CsAgSnBr6 (space group P312, #149); r2SCAN+rVV10; hole effective mass in the ab plane 7.5 mₑ; hole effective mass along the c axis 35 mₑ
C2H12GaN2O11P3 (space group Cc, #9); r2SCAN+rVV10; hole effective mass along the c axis 4.8 mₑ
C8H6CrO4 (space group P-1, #2); r2SCAN+rVV10; hole mass along an axis tilted 16° from [101] 25 mₑ
SrCaMnF6 (space group P312, #149); r2SCAN+U; hole effective mass in the ab plane 20 mₑ; hole effective mass along the c axis 9.4 mₑ
BPS4 (space group P222, #16); r2SCAN+rVV10; a-axis hole effective mass 1.3 mₑ; hole mass along the b-axis 1.4 mₑ; hole effective mass along the c axis 4.4 mₑ
FeAs2O (space group Pmc21, #26); r2SCAN+rVV10; hole mass along the b-axis 2.7 mₑ; a-axis hole effective mass 3.4 mₑ; hole effective mass along the c axis 6.2 mₑ
Rb3IO5 (space group Cmcm, #63); r²SCAN; hole effective mass along the c axis 7.6 mₑ; a-axis hole effective mass 22 mₑ; hole mass along the b-axis 29 mₑ
RbLaVS4 (space group P-1, #2); r2SCAN+rVV10; effective hole mass along a direction 7 degrees from the crystallographic b axis 3.0 mₑ; effective hole mass along a direction 3° from the a axis 4.7 mₑ; effective mass of holes at 2° to the ab-plane normal 23 mₑ
La4AuO4I3 (space group Amm2, #38); r2SCAN+rVV10; hole mass along the b-axis 2.6 mₑ; hole effective mass along the c axis 3.6 mₑ; a-axis hole effective mass 5.6 mₑ
Li5Ca9(BO3)7F2 (space group P1, #1); r²SCAN; effective hole mass along a direction 13 degrees from the crystallographic b axis 2.1 mₑ; effective mass of holes at 13° to the ab-plane normal 2.3 mₑ; hole effective mass at 3° from the normal to the bc plane 8.2 mₑ
Rb4AgAuAs2 (space group C2/m, #12); r2SCAN+rVV10; a-axis hole effective mass 1.9 mₑ; hole mass along the b-axis 3.6 mₑ; hole effective mass along the c axis 5.0 mₑ
Li6NI2Br (space group I4/m); r²SCAN; hole effective mass in the ab plane 7.3 mₑ; hole effective mass along the c axis 8.7 mₑ